Ag2Al7 (P-31m) was studied in SevenNet-0 (machine-learned potential), where its unit cell volume (9 atoms) equals 150.0 Å³ and its volume per atom equals 16.67 Å³.